Task: estimate the HSE06 with spin–orbit coupling result for GaAs/In0.25Al0.6875Ga0.0625As0.875P0.125, (001) orientation, at the in-plane lattice constant of GaAs.
Answer: conduction band offset of In0.25Al0.6875Ga0.0625As0.875P0.125 with respect to GaAs 0.196 eV, valence band offset of GaAs with respect to In0.25Al0.6875Ga0.0625As0.875P0.125 0.345 eV, theoretical band gap E_g of GaAs 1.30 eV and theoretical band gap E_g of In0.25Al0.6875Ga0.0625As0.875P0.125 1.85 eV

Q: What does a dielectric-dependent hybrid with spin–orbit coupling give for BaTi0.75Sn0.25O3/KSb0.5Ta0.5O3, (001) orientation, at the in-plane lattice constant of BaTi0.75Sn0.25O3 (remark: this method failed a lab check: barrier for electrons)?
A: The conduction band offset of KSb0.5Ta0.5O3 with respect to BaTi0.75Sn0.25O3 is 0.988 eV.

Q: What does HSE06 with spin–orbit coupling give for In0.6875Ga0.3125As0.3125P0.6875/InP, (001) orientation, at the in-plane lattice constant of InP?
A: The conduction band offset of InP with respect to In0.6875Ga0.3125As0.3125P0.6875 is 0.0774 eV, the valence band offset of In0.6875Ga0.3125As0.3125P0.6875 with respect to InP is 0.221 eV, the theoretical band gap E_g of In0.6875Ga0.3125As0.3125P0.6875 is 1.09 eV and the theoretical band gap E_g of InP is 1.38 eV.

Task: estimate the HSE06 with spin–orbit coupling result for ZnTe0.75S0.25/Hg0.625Cd0.375S0.75Se0.25, (001) orientation, at the in-plane lattice constant of InP.
Answer: conduction band offset of Hg0.625Cd0.375S0.75Se0.25 with respect to ZnTe0.75S0.25 -1.672 eV, valence band offset of ZnTe0.75S0.25 with respect to Hg0.625Cd0.375S0.75Se0.25 0.593 eV, theoretical band gap E_g of ZnTe0.75S0.25 1.821 eV and theoretical band gap E_g of Hg0.625Cd0.375S0.75Se0.25 0.742 eV

Task: estimate the HSE06 with spin–orbit coupling result for Mg0.25Cd0.75S/Ge0.9375Si0.0625, (110) orientation, at the in-plane lattice constant of MgS0.9375Te0.0625 (remark: this method failed a lab check: barrier for electrons).
Answer: conduction band offset of Ge0.9375Si0.0625 with respect to Mg0.25Cd0.75S 0.074 eV

Task: estimate the HSE06 with spin–orbit coupling result for Ga0.9375Al0.0625Sb/In0.8125Al0.1875As0.6875Sb0.3125, (001) orientation, at the in-plane lattice constant of InAs0.6875Sb0.3125.
Answer: conduction band offset of In0.8125Al0.1875As0.6875Sb0.3125 with respect to Ga0.9375Al0.0625Sb -0.468 eV, valence band offset of Ga0.9375Al0.0625Sb with respect to In0.8125Al0.1875As0.6875Sb0.3125 0.382 eV, theoretical band gap E_g of Ga0.9375Al0.0625Sb 0.397 eV and theoretical band gap E_g of In0.8125Al0.1875As0.6875Sb0.3125 0.311 eV

Q: What does HSE06 with spin–orbit coupling give for InP0.6875As0.3125/InP0.8125As0.1875, (001) orientation, at the in-plane lattice constant of InP?
A: The conduction band offset of InP0.8125As0.1875 with respect to InP0.6875As0.3125 is 0.059 eV, the valence band offset of InP0.6875As0.3125 with respect to InP0.8125As0.1875 is 0.088 eV, the theoretical band gap E_g of InP0.6875As0.3125 is 1.020 eV and the theoretical band gap E_g of InP0.8125As0.1875 is 1.166 eV.

Task: estimate the HSE06 with spin–orbit coupling result for InP/InP0.6875As0.3125, (001) orientation, at the in-plane lattice constant of InAs0.6875P0.3125.
Answer: conduction band offset of InP0.6875As0.3125 with respect to InP -0.147 eV, valence band offset of InP with respect to InP0.6875As0.3125 -0.092 eV, theoretical band gap E_g of InP 1.127 eV and theoretical band gap E_g of InP0.6875As0.3125 0.888 eV

Task: estimate the a dielectric-dependent hybrid with spin–orbit coupling result for KNb0.25Ta0.75O3/CaTi0.5Hf0.5O3, (001) orientation, at the in-plane lattice constant of SrTiO3 (remark: this method failed a lab check: barrier for electrons).
Answer: conduction band offset of CaTi0.5Hf0.5O3 with respect to KNb0.25Ta0.75O3 1.390 eV

Task: estimate the a dielectric-dependent hybrid with spin–orbit coupling result for β-Ga1.75Al0.25O3/β-Ga2O3, (−201) orientation, at the in-plane lattice constant of β-AlGaO3.
Answer: conduction band offset of β-Ga2O3 with respect to β-Ga1.75Al0.25O3 -0.176 eV, theoretical band gap E_g of β-Ga1.75Al0.25O3 5.46 eV and theoretical band gap E_g of β-Ga2O3 5.24 eV

Task: estimate the a dielectric-dependent hybrid with spin–orbit coupling result for β-AlGaO3/β-Ga1.75Al0.25O3, (−201) orientation, at the in-plane lattice constant of β-AlGaO3.
Answer: conduction band offset of β-Ga1.75Al0.25O3 with respect to β-AlGaO3 -0.676 eV, theoretical band gap E_g of β-AlGaO3 6.335 eV and theoretical band gap E_g of β-Ga1.75Al0.25O3 5.458 eV

Q: What does a dielectric-dependent hybrid with spin–orbit coupling give for YScO3/K0.5Na0.5Ta0.75Sb0.25O3 on GdScO3(001) (remark: this method failed a lab check: barrier for electrons)?
A: The conduction band offset of K0.5Na0.5Ta0.75Sb0.25O3 with respect to YScO3 is -2.796 eV.